Computed values

Within r2SCAN+U, monoclinic Li4CrPaO6 (C2, monoclinic) is found to have an elastic constant (C11) of 219 GPa, an elastic constant (C12) of 80.9 GPa, an elastic constant (C13) of 41.6 GPa, an elastic constant (C22) of 173 GPa, an elastic constant (C23) of 42.0 GPa and an elastic constant (C33) of 168 GPa.
orthorhombic V12PtGa3 (Pmmm, orthorhombic) was studied in DFT (r2SCAN), where its elastic constant (C11) equals 288 GPa, its elastic constant (C12) equals 104 GPa, its elastic constant (C13) equals 96.7 GPa, its elastic constant (C22) equals 308 GPa, its elastic constant (C23) equals 85.4 GPa and its elastic constant (C33) equals 303 GPa.
Within DFT (r2SCAN), orthorhombic Sc3Pd2Si3 (Cmcm, orthorhombic) is found to have an elastic constant (C44) of 84.0 GPa, an elastic constant (C55) of 68.0 GPa and an elastic constant (C66) of 71.4 GPa.
monoclinic TaW (P21/m, monoclinic) was studied in DFT (r2SCAN), where its elastic constant (C46) equals 2.9 GPa.
tetragonal Sr2Zn4Sn3Bi (P-4m2, tetragonal) was studied in DFT (r2SCAN), where its elastic constant (C11) equals 65.3 GPa, its elastic constant (C12) equals 50.4 GPa, its elastic constant (C13) equals 33.4 GPa, its elastic constant (C33) equals 89.2 GPa, its elastic constant (C44) equals 25.1 GPa and its elastic constant (C66) equals 21.6 GPa.
Pr5C2Cl9 (P-1) was studied in DFT (r2SCAN), where its elastic constant (C44) equals 15.0 GPa, its elastic constant (C55) equals 13.7 GPa, its elastic constant (C66) equals 18.5 GPa, its elastic constant (C14) equals 2.0 GPa, its elastic constant (C15) equals -0.7 GPa and its elastic constant (C16) equals 4.0 GPa.
monoclinic Sr3B6O11F2 (P21, monoclinic) was studied in DFT (r2SCAN), where its elastic constant (C46) equals 14.4 GPa.
monoclinic Cs4PbO4 (P21/c, monoclinic) was studied in r2SCAN+rVV10, where its elastic constant (C11) equals 48.5 GPa, its elastic constant (C12) equals 23.1 GPa, its elastic constant (C13) equals 23.8 GPa, its elastic constant (C22) equals 38.6 GPa, its elastic constant (C23) equals 12.0 GPa and its elastic constant (C33) equals 41.6 GPa.
Within DFT (r2SCAN), Li5SbO5 (C2/m) is found to have an elastic constant (C11) of 175 GPa, an elastic constant (C12) of 66.3 GPa, an elastic constant (C13) of 33.3 GPa, an elastic constant (C22) of 244 GPa, an elastic constant (C23) of 46.0 GPa and an elastic constant (C33) of 228 GPa.
trigonal ScTi3C2S2 (P3m1, trigonal) was studied in DFT (r2SCAN), where its elastic constant (C11) equals 333 GPa, its elastic constant (C12) equals 85.6 GPa, its elastic constant (C13) equals 91.6 GPa, its elastic constant (C33) equals 356 GPa, its elastic constant (C44) equals 145 GPa and its elastic constant (C14) equals -3.5 GPa.
Within r2SCAN+rVV10, monoclinic GeNTe (Cm, monoclinic) is found to have an elastic constant (C46) of -0.1 GPa.
Within DFT (r2SCAN), tetragonal Hf2VFe5B2 (P4/mbm, tetragonal) is found to have an elastic constant (C11) of 454 GPa, an elastic constant (C12) of 174 GPa, an elastic constant (C13) of 123 GPa and an elastic constant (C44) of 155 GPa.
Within DFT (r2SCAN), tetragonal Y2Ni2Ag (P4/mbm, tetragonal) is found to have an elastic constant (C11) of 118 GPa, an elastic constant (C12) of 69.3 GPa, an elastic constant (C13) of 70.8 GPa, an elastic constant (C33) of 119 GPa, an elastic constant (C44) of 38.1 GPa and an elastic constant (C66) of 35.2 GPa.
orthorhombic Zr2Ru (Cmcm, orthorhombic) was studied in DFT (r2SCAN), where its elastic constant (C11) equals 265 GPa, its elastic constant (C12) equals 96.6 GPa, its elastic constant (C13) equals 68.6 GPa, its elastic constant (C22) equals 235 GPa, its elastic constant (C23) equals 98.5 GPa and its elastic constant (C33) equals 230 GPa.
Within r2SCAN+rVV10, triclinic Ba2Sn3Bi4 (P-1, triclinic) is found to have an elastic constant (C24) of -3.8 GPa, an elastic constant (C25) of -0.3 GPa, an elastic constant (C26) of 0.4 GPa, an elastic constant (C34) of 1.8 GPa, an elastic constant (C35) of 1.3 GPa and an elastic constant (C36) of 0.3 GPa.
Within DFT (r2SCAN), NiCr11S16 (P-1) is found to have an elastic constant (C24) of -3.3 GPa, an elastic constant (C25) of 2.3 GPa, an elastic constant (C26) of -0.8 GPa, an elastic constant (C34) of -9.8 GPa, an elastic constant (C35) of -8.9 GPa and an elastic constant (C36) of -9.1 GPa.
NaCuPO4 (P21/c) was studied in DFT (r2SCAN), where its elastic constant (C44) equals 46.5 GPa, its elastic constant (C55) equals 46.5 GPa, its elastic constant (C66) equals 61.2 GPa, its elastic constant (C15) equals -34.2 GPa, its elastic constant (C25) equals -11.1 GPa and its elastic constant (C35) equals -15.9 GPa.
Within DFT (r2SCAN), cubic Ba2SmNbO6 (Fm-3m, cubic) is found to have an elastic constant (C11) of 295 GPa, an elastic constant (C12) of 70.0 GPa and an elastic constant (C44) of 55.7 GPa.
cubic DyPtSb (F-43m, cubic) was studied in DFT (r2SCAN), where its elastic constant (C11) equals 181 GPa, its elastic constant (C12) equals 75.2 GPa and its elastic constant (C44) equals 54.7 GPa.
orthorhombic Sc6RhZn5 (Cmmm, orthorhombic) was studied in DFT (r2SCAN), where its elastic constant (C11) equals 166 GPa, its elastic constant (C12) equals 32.4 GPa, its elastic constant (C13) equals 71.3 GPa, its elastic constant (C22) equals 173 GPa, its elastic constant (C23) equals 68.8 GPa and its elastic constant (C33) equals 130 GPa.
trigonal K2ZrAs2S6 (P-3, trigonal) was studied in r2SCAN+rVV10, where its elastic constant (C15) equals 2.7 GPa.
Within r2SCAN+rVV10, monoclinic Rb3ScSb2Te6 (C2/m, monoclinic) is found to have an elastic constant (C46) of 11.1 GPa.
Within DFT (r2SCAN), monoclinic Y2HfZrN4 (P2/m, monoclinic) is found to have an elastic constant (C44) of 170 GPa, an elastic constant (C55) of 168 GPa, an elastic constant (C66) of 158 GPa, an elastic constant (C15) of -15.1 GPa, an elastic constant (C25) of 15.2 GPa and an elastic constant (C35) of 0.1 GPa.
lizardite Mg3Si2O5(OH)4 (P63cm, hexagonal) was studied in r2SCAN+rVV10, where its elastic constant (C11) equals 238 GPa, its elastic constant (C12) equals 85.2 GPa, its elastic constant (C13) equals 18.1 GPa, its elastic constant (C33) equals 92.7 GPa and its elastic constant (C44) equals 10.7 GPa.
monoclinic SiTe (C2, monoclinic) was studied in r2SCAN+rVV10, where its elastic constant (C44) equals 2.8 GPa, its elastic constant (C55) equals 14.2 GPa, its elastic constant (C66) equals 4.4 GPa, its elastic constant (C15) equals -3.2 GPa, its elastic constant (C25) equals 1.1 GPa and its elastic constant (C35) equals 1.0 GPa.
Within DFT (r2SCAN), monoclinic Li2ZnSiO4 (P21/c, monoclinic) is found to have an elastic constant (C46) of 1.0 GPa.
Within DFT (r2SCAN), VNiRuPt (Pmmm) is found to have an elastic constant (C44) of 182 GPa, an elastic constant (C55) of 169 GPa and an elastic constant (C66) of 181 GPa.
Within DFT (r2SCAN), Y3Zr2Zn3 (Immm) is found to have an elastic constant (C44) of 28.6 GPa, an elastic constant (C55) of 53.7 GPa and an elastic constant (C66) of 47.1 GPa.
tetragonal YInSn2 (P4/mmm, tetragonal) was studied in DFT (r2SCAN), where its elastic constant (C11) equals 85.6 GPa, its elastic constant (C12) equals 48.2 GPa, its elastic constant (C13) equals 54.4 GPa, its elastic constant (C33) equals 79.4 GPa, its elastic constant (C44) equals 28.9 GPa and its elastic constant (C66) equals 28.6 GPa.
Within r2SCAN+U, monoclinic KMnF4 (P21/c, monoclinic) is found to have an elastic constant (C44) of 17.7 GPa, an elastic constant (C55) of 21.3 GPa, an elastic constant (C66) of 6.3 GPa, an elastic constant (C15) of 3.9 GPa, an elastic constant (C25) of 0.7 GPa and an elastic constant (C35) of -1.9 GPa.
Within DFT (r2SCAN), orthorhombic VWCr3 (Cmcm, orthorhombic) is found to have an elastic constant (C11) of 308 GPa, an elastic constant (C12) of 63.7 GPa, an elastic constant (C13) of 125 GPa, an elastic constant (C22) of 356 GPa, an elastic constant (C23) of 64.6 GPa and an elastic constant (C33) of 309 GPa.
Within r2SCAN+U, Li2CrCl4 (C2/c) is found to have an elastic constant (C11) of 42.6 GPa, an elastic constant (C12) of 26.6 GPa, an elastic constant (C13) of 22.6 GPa, an elastic constant (C22) of 41.2 GPa, an elastic constant (C23) of 22.5 GPa and an elastic constant (C33) of 35.5 GPa.